Simulation summary

- Bi2Te3 (R-3m): GFN1-xTB (tight binding) unit cell volume (hexagonal axes, 15 atoms) 454.3 Å³
- ordered AlSBr0.25Cl0.25I0.5 (#1): HSE06+D3 unit cell volume 357.0 Å³, number of atoms in the cell 12